DFT results

Cu₃Sc₂GaO₆ (C2/m, no. 12) by GGA-PBEsol → Ga–neighbour distance averaged over the 6 closest atoms 2.005 Å, Sc–neighbour distance averaged over the 6 closest atoms 2.111 Å